Computed values

According to r2SCAN+rVV10 with HSE06 band edges, a Mg-for-La substitution in LaBi<sub>3</sub>Se<sub>6</sub> [P2<sub>1</sub>/m] (at the allowed chemical potentials that minimize its formation energy) has a formation energy at the VBM for charge state +1 of 1.17 eV and a formation energy at the VBM for charge state -1 of 1.81 eV.